Computed values

HSE06 run on chalcopyrite MgSnAs2 finished: lattice thermal conductivity (LTC) along the highest-LTC direction, HSE06-BTE, 300 K = 14.56 W/(m·K)
r2SCAN run on Zr3PtAl3 [Cmcm] finished: heat of formation = -0.71 eV atom⁻¹